DFT-r2SCAN gives BaCuAsS₃ [Pbam] an As 4p orbital occupancy per atom of 2.8, a S 3p orbital occupancy per atom of 4.9 and a band center ε_3p − E_VBM of occupied S states of -3.11 eV.
DFT-r2SCAN gives Cr₄Ga₂CN [P3̄m1] a C 2p orbital occupancy per atom of 3.3, a centroid of the occupied C 2p PDOS (EF = 0) of -4.47 eV, a N 2p orbital occupancy per atom of 4.2 and a centroid of the occupied N 2p PDOS (EF = 0) of -5.80 eV.
DFT-r2SCAN gives MnNiPtIn [F4̄3m] a Mn 3d orbital occupancy per atom of 5.5, a centroid of the occupied Mn 3d PDOS (EF = 0) of -3.19 eV, a Ni 3d orbital occupancy per atom of 8.9, a centroid of the occupied Ni 3d PDOS (EF = 0) of -1.81 eV, a Pt 5d orbital occupancy per atom of 9.1 and a centroid of the occupied Pt 5d PDOS (EF = 0) of -3.84 eV.
r2SCAN+rVV10 predicts that Nb2Se2ICl [Imm2] has a Nb 4d orbital occupancy per atom of 4.1, a band center ε_4d − E_VBM of occupied Nb states of -2.67 eV, a Se 4p orbital occupancy per atom of 4.3, a band center ε_4p − E_VBM of occupied Se states of -3.44 eV, an I 5p orbital occupancy per atom of 5.2 and a band center ε_5p − E_VBM of occupied I states of -3.23 eV.
r2SCAN+rVV10 gives C₁₂H₂₂Cl₂MgN₁₀O₆ [P1̄] a H 1s orbital occupancy per atom of 0.5, a band center ε_1s − E_VBM of occupied H states of -6.36 eV, a Cl 3p orbital occupancy per atom of 5.7 and a band center ε_3p − E_VBM of occupied Cl states of -0.75 eV.
DFT-r2SCAN predicts that Ca2ZrPt4Ga3 [P-4m2] has a Ga 4p orbital occupancy per atom of 2.5 and a centroid of the occupied Ga 4p PDOS (EF = 0) of -3.31 eV.
DFT-r2SCAN gives Mg2NiRuGe2 [Ibam] a Ni 3d orbital occupancy per atom of 9.0, a centroid of the occupied Ni 3d PDOS (EF = 0) of -2.15 eV, a Ru 4d orbital occupancy per atom of 7.7, a centroid of the occupied Ru 4d PDOS (EF = 0) of -2.65 eV, a Ge 4s orbital occupancy per atom of 1.6 and a centroid of the occupied Ge 4s PDOS (EF = 0) of -9.22 eV.
DFT-r2SCAN gives Ti₄C₃As [P6₃/mmc] an As 4p orbital occupancy per atom of 3.7 and a centroid of the occupied As 4p PDOS (EF = 0) of -3.68 eV.
DFT-r2SCAN predicts that WMoRh [I4mm] has a W 5d orbital occupancy per atom of 4.9, a centroid of the occupied W 5d PDOS (EF = 0) of -2.96 eV, a Mo 4d orbital occupancy per atom of 5.2, a centroid of the occupied Mo 4d PDOS (EF = 0) of -2.75 eV, a Rh 4d orbital occupancy per atom of 8.2 and a centroid of the occupied Rh 4d PDOS (EF = 0) of -3.26 eV.
r2SCAN+rVV10 gives Ba₂Cd₂O₂TeS [P3m1] a Ba 5p orbital occupancy per atom of 5.9, a band center ε_5p − E_VBM of occupied Ba states of -11.79 eV, a Cd 4d orbital occupancy per atom of 9.9, a band center ε_4d − E_VBM of occupied Cd states of -8.22 eV, an O 2p orbital occupancy per atom of 5.4 and a band center ε_2p − E_VBM of occupied O states of -1.92 eV.
r2SCAN+rVV10 gives C₃₀H₂₂Cl₆N₆Pd [P1̄] a Pd 4d orbital occupancy per atom of 8.6, a band center ε_4d − E_VBM of occupied Pd states of -1.96 eV, a C 2p orbital occupancy per atom of 2.7, a band center ε_2p − E_VBM of occupied C states of -5.15 eV, a N 2p orbital occupancy per atom of 3.5 and a band center ε_2p − E_VBM of occupied N states of -4.45 eV.
r2SCAN+rVV10 predicts that CaInP [Pnma] has an In 5s orbital occupancy per atom of 1.5, a band center ε_5s − E_VBM of occupied In states of -5.28 eV, an In 5p orbital occupancy per atom of 2.0, a P 3p orbital occupancy per atom of 4.2 and a band center ε_3p − E_VBM of occupied P states of -3.34 eV.